Compound; Space group; Functional; Plasma frequency [eV]; Rms Fermi velocity [×10⁵ m/s]; Resistivity times mean free path [×10⁻¹⁶ Ω m²]; Lowest plasma frequency [eV]; Highest plasma frequency [eV]; Resistivity times mean free path along best axis [×10⁻¹⁶ Ω m²]
EuNpO4(OH)·H2O; P-1; r2SCAN; 0.18; 0.15; 265; 0.10; 0.26; 147